- pyrite-type RuS2 (Pa-3, no. 205): r2SCAN0 volume of the conventional unit cell 175.6 Å³, number of atoms in the cell 12
- LiC (Immm, no. 71): PBE cell volume V 93.98 Å³, number of atoms in the cell 8, volume per atom 11.75 Å³
- KH2PO3S (Cm): WC unit-cell volume (Z = 2) 230.5 Å³
- Sr3RhGe3 (Cmcm, no. 63): r2SCAN unit cell volume (Z = 4) 703.4 Å³
- CuAl2-type Ta2Ni: EAM (force field) conventional cell volume 185.2 Å³, number of formula units Z 4
- IrAs3 (Im-3, no. 204): r2SCAN+rVV10 volume of the unit cell (Z = 8) 612.2 Å³
- YTl2BiS4 (P2/m, no. 10): PBEsol conventional cell volume (8 atoms) 205.4 Å³
- LaBeSi (P63/mmc): PBE unit cell volume (6 atoms) 122.1 Å³, volume per atom 20.35 Å³
- Ca2ZnIn3 (Cm, no. 8): SevenNet-0 (machine-learned potential) unit-cell volume (12 atoms) 309.3 Å³, volume per atom 25.77 Å³
- ordered BaSe0.5Te0.5 (P4/nmm, no. 129): PBEsol+D3(BJ) unit-cell volume 338.2 Å³, number of atoms in the cell 8, volume per atom 42.27 Å³
- Ga2TiO2 (C222_1, no. 20): r2SCAN unit cell volume (Z = 32) 2267 Å³
- BaOsRhP2 (I-4m2, no. 119): PBEsol conventional cell volume 194.5 Å³, number of formula units Z 2
- ZrNi3Ga2 (P6_3/mmc, no. 194): r2SCAN volume of the conventional unit cell 162.7 Å³, number of atoms in the cell 12, volume per atom 13.56 Å³
- MgCo3Al2 (P4/mmm): r2SCAN conventional cell volume 71.41 Å³, number of atoms in the cell 6
- VCr7 (I4/mmm, no. 139): r2SCAN conventional cell volume 184.3 Å³, number of atoms in the cell 16
- MgCdSeS (Cm, no. 8): r2SCAN volume of the conventional unit cell 411.9 Å³, number of formula units Z 4